First-principles data

crystal, space group, functional, result
intermetallic MgPd₂Au₈, "Immm, no. 71", r2SCAN meta-GGA, unscreened plasma energy of free electrons 6.05 eV; least unscreened plasma energy over polarisations 5.84 eV; plasmonic quality −ε1/ε2 at 633 nm 0.48; sunlight absorbed by an opaque piece 33 %; daylight through a 10 nm film 32 %; width of hyperbolic range 0.00 eV
intermetallic Ta₂Co₂Au, "P4/mbm, no. 127", r2SCAN meta-GGA, unscreened plasma energy of free electrons 3.08 eV; least unscreened plasma energy over polarisations 2.55 eV; lowest plasmon 16.41 eV; sunlight absorbed by an opaque piece 46 %; daylight through a 10 nm film 18 %; width of hyperbolic range 0.00 eV
intermetallic LaMgPdCu, "R3m, no. 160", r2SCAN meta-GGA, unscreened plasma energy of free electrons 4.64 eV; least unscreened plasma energy over polarisations 3.15 eV; lowest plasmon 10.97 eV; plasmonic quality −ε1/ε2 at 633 nm 0.51; sunlight absorbed by an opaque piece 39 %; daylight through a 10 nm film 39 %
Zr2Fe5B4, Fmmm, r2SCAN meta-GGA, unscreened plasma energy of free electrons 2.94 eV; least unscreened plasma energy over polarisations 2.68 eV; lowest plasmon 19.86 eV; sunlight absorbed by an opaque piece 46 %; daylight through a 10 nm film 24 %; width of hyperbolic range 0.00 eV
strontium rhodium boride SrRh₂B₂, "Fddd, no. 70", r2SCAN meta-GGA, unscreened plasma energy of free electrons 2.37 eV; least unscreened plasma energy over polarisations 1.78 eV; lowest plasmon 12.89 eV; sunlight absorbed by an opaque piece 51 %; daylight through a 10 nm film 24 %; width of hyperbolic range 0.01 eV
intermetallic LaRh₂PdGa₄, "R3̄m, no. 166", r2SCAN meta-GGA, unscreened plasma energy of free electrons 4.58 eV; least unscreened plasma energy over polarisations 2.75 eV; lowest plasmon 13.88 eV; plasmonic quality −ε1/ε2 at 633 nm 0.18; sunlight absorbed by an opaque piece 41 %; daylight through a 10 nm film 33 %
intermetallic Rh₈Pt₂Sn, "C2/m, no. 12", r2SCAN meta-GGA, unscreened plasma energy of free electrons 3.82 eV; least unscreened plasma energy over polarisations 3.38 eV; plasmonic quality −ε1/ε2 at 633 nm 0.98; sunlight absorbed by an opaque piece 21 %; daylight through a 10 nm film 14 %; width of hyperbolic range 0.00 eV
copper hafnium sulfide CuHf₄S₈, "F4̄3m, no. 216", r2SCAN meta-GGA, unscreened plasma energy of free electrons 2.59 eV; lowest plasmon 0.88 eV; width of clear window above plasmon 0.48 eV; sunlight absorbed by an opaque piece 71 %; daylight through a 10 nm film 49 %; mean interband ε2 from 800 to 2500 nm 0.67
intermetallic Ti₄Nb₄Mo, "I4/mmm, no. 139", r2SCAN meta-GGA, unscreened plasma energy of free electrons 4.02 eV; least unscreened plasma energy over polarisations 2.96 eV; lowest plasmon 10.99 eV; plasmonic quality −ε1/ε2 at 633 nm 0.26; sunlight absorbed by an opaque piece 33 %; daylight through a 10 nm film 22 %
intermetallic MgZn₄Sn, "F4̄3m, no. 216", r2SCAN meta-GGA, unscreened plasma energy of free electrons 8.53 eV; lowest plasmon 12.67 eV; plasmonic quality −ε1/ε2 at 633 nm 2.6; sunlight absorbed by an opaque piece 11 %; daylight through a 10 nm film 12 %; mean interband ε2 from 800 to 2500 nm 97
intermetallic CaPd₃, "R3̄m, no. 166", r2SCAN meta-GGA, unscreened plasma energy of free electrons 3.26 eV; least unscreened plasma energy over polarisations 2.56 eV; lowest plasmon 8.82 eV; plasmonic quality −ε1/ε2 at 633 nm 0.46; sunlight absorbed by an opaque piece 38 %; daylight through a 10 nm film 28 %
intermetallic Ti₂RhGa, "Cmmm, no. 65", r2SCAN meta-GGA, unscreened plasma energy of free electrons 4.59 eV; least unscreened plasma energy over polarisations 3.67 eV; lowest plasmon 15.94 eV; sunlight absorbed by an opaque piece 40 %; daylight through a 10 nm film 19 %; width of hyperbolic range 0.00 eV
magnesium rhodium iridium germanide Mg₄RhIrGe₂, "P6̄m2, no. 187", r2SCAN meta-GGA, unscreened plasma energy of free electrons 5.08 eV; least unscreened plasma energy over polarisations 1.40 eV; lowest plasmon 16.99 eV; sunlight absorbed by an opaque piece 46 %; width of hyperbolic range 0.26 eV
Zr₅BBi₃, "P6₃/mcm, no. 193", r2SCAN meta-GGA, unscreened plasma energy of free electrons 2.26 eV; least unscreened plasma energy over polarisations 1.97 eV; lowest plasmon 17.15 eV; sunlight absorbed by an opaque piece 45 %; daylight through a 10 nm film 21 %; width of hyperbolic range 0.00 eV
intermetallic La₅Ru₂Ir, "I4/mcm, no. 140", r2SCAN meta-GGA, unscreened plasma energy of free electrons 2.65 eV; least unscreened plasma energy over polarisations 2.49 eV; lowest plasmon 10.72 eV; plasmonic quality −ε1/ε2 at 633 nm 0.14; sunlight absorbed by an opaque piece 37 %; daylight through a 10 nm film 17 %
intermetallic ScZrRhZn, "P4mm, no. 99", r2SCAN meta-GGA, unscreened plasma energy of free electrons 3.82 eV; least unscreened plasma energy over polarisations 3.11 eV; lowest plasmon 13.04 eV; plasmonic quality −ε1/ε2 at 633 nm 0.08; sunlight absorbed by an opaque piece 44 %; daylight through a 10 nm film 25 %
strontium rhodium boride SrRh₄B₄, "P4₂/n, no. 86", r2SCAN meta-GGA, unscreened plasma energy of free electrons 3.06 eV; least unscreened plasma energy over polarisations 1.88 eV; lowest plasmon 17.58 eV; sunlight absorbed by an opaque piece 49 %; daylight through a 10 nm film 24 %; width of hyperbolic range 0.00 eV
magnesium iridium germanide MgIr₂Ge, "Fm3̄m, no. 225", r2SCAN meta-GGA, unscreened plasma energy of free electrons 3.03 eV; lowest plasmon 19.84 eV; sunlight absorbed by an opaque piece 46 %; daylight through a 10 nm film 26 %; mean interband ε2 from 800 to 2500 nm 41
intermetallic SrAg₈Ga₄, "I4/mmm, no. 139", r2SCAN meta-GGA, unscreened plasma energy of free electrons 5.39 eV; least unscreened plasma energy over polarisations 4.88 eV; lowest plasmon 8.65 eV; plasmonic quality −ε1/ε2 at 633 nm 0.89; sunlight absorbed by an opaque piece 26 %; daylight through a 10 nm film 23 %
BaRhIrGa2, P4/nmm, r2SCAN meta-GGA, unscreened plasma energy of free electrons 3.49 eV; least unscreened plasma energy over polarisations 2.64 eV; lowest plasmon 11.77 eV; plasmonic quality −ε1/ε2 at 633 nm 0.03; sunlight absorbed by an opaque piece 42 %; daylight through a 10 nm film 22 %
intermetallic Y₂NiAu₃Ga₄, "P4̄m2, no. 115", r2SCAN meta-GGA, unscreened plasma energy of free electrons 5.27 eV; least unscreened plasma energy over polarisations 4.90 eV; lowest plasmon 13.70 eV; plasmonic quality −ε1/ε2 at 633 nm 0.33; sunlight absorbed by an opaque piece 37 %; daylight through a 10 nm film 30 %
intermetallic La₆Rh₄Pd, "I4̄2m, no. 121", r2SCAN meta-GGA, unscreened plasma energy of free electrons 2.92 eV; least unscreened plasma energy over polarisations 2.55 eV; lowest plasmon 10.75 eV; sunlight absorbed by an opaque piece 44 %; daylight through a 10 nm film 23 %; width of hyperbolic range 0.00 eV
intermetallic MgCuAgZn, "F4̄3m, no. 216", r2SCAN meta-GGA, unscreened plasma energy of free electrons 8.94 eV; lowest plasmon 9.80 eV; plasmonic quality −ε1/ε2 at 633 nm 3.3; sunlight absorbed by an opaque piece 19 %; daylight through a 10 nm film 53 %; mean interband ε2 from 800 to 2500 nm 8.0
SrAgBi2, P4/nmm, r2SCAN+rVV10, unscreened plasma energy of free electrons 4.40 eV; least unscreened plasma energy over polarisations 2.95 eV; lowest plasmon 2.30 eV; width of clear window above plasmon 0.00 eV; plasmonic quality −ε1/ε2 at 633 nm 1.3; sunlight absorbed by an opaque piece 36 %
Pu2C3-type thorium sesquicarbide, -, r2SCAN meta-GGA, unscreened plasma energy of free electrons 2.23 eV; lowest plasmon 15.23 eV; sunlight absorbed by an opaque piece 49 %; daylight through a 10 nm film 25 %; mean interband ε2 from 800 to 2500 nm 30
intermetallic Hf₅Nb, "P6̄2m, no. 189", r2SCAN meta-GGA, unscreened plasma energy of free electrons 3.30 eV; least unscreened plasma energy over polarisations 3.09 eV; lowest plasmon 9.45 eV; sunlight absorbed by an opaque piece 40 %; daylight through a 10 nm film 16 %; width of hyperbolic range 0.00 eV
ZnAl4, I4/m, r2SCAN meta-GGA, unscreened plasma energy of free electrons 11.68 eV; least unscreened plasma energy over polarisations 11.48 eV; lowest plasmon 15.79 eV; plasmonic quality −ε1/ε2 at 633 nm 1.1; sunlight absorbed by an opaque piece 11 %; daylight through a 10 nm film 7 %
samarium copper silicide SmCuSi, "P6₃/mmc, no. 194", r2SCAN meta-GGA, unscreened plasma energy of free electrons 2.86 eV; least unscreened plasma energy over polarisations 1.67 eV; lowest plasmon 14.64 eV; plasmonic quality −ε1/ε2 at 633 nm 0.41; sunlight absorbed by an opaque piece 48 %; daylight through a 10 nm film 49 %
HfNbSn4, I4/mcm, r2SCAN meta-GGA, unscreened plasma energy of free electrons 3.58 eV; least unscreened plasma energy over polarisations 3.01 eV; lowest plasmon 15.70 eV; sunlight absorbed by an opaque piece 43 %; daylight through a 10 nm film 20 %; width of hyperbolic range 0.00 eV
intermetallic PrCu₂Sn₂, "P4/nmm, no. 129", r2SCAN meta-GGA, unscreened plasma energy of free electrons 4.60 eV; least unscreened plasma energy over polarisations 3.74 eV; lowest plasmon 13.29 eV; sunlight absorbed by an opaque piece 41 %; daylight through a 10 nm film 21 %; width of hyperbolic range 0.00 eV
intermetallic Y₃Rh₄In, "P4/mmm, no. 123", r2SCAN meta-GGA, unscreened plasma energy of free electrons 3.50 eV; least unscreened plasma energy over polarisations 3.34 eV; lowest plasmon 12.09 eV; plasmonic quality −ε1/ε2 at 633 nm 0.22; sunlight absorbed by an opaque piece 43 %; daylight through a 10 nm film 37 %
NiAsP, "P2₁/c, no. 14", r2SCAN meta-GGA, unscreened plasma energy of free electrons 3.06 eV; least unscreened plasma energy over polarisations 2.82 eV; lowest plasmon 21.29 eV; sunlight absorbed by an opaque piece 45 %; daylight through a 10 nm film 14 %; width of hyperbolic range 0.00 eV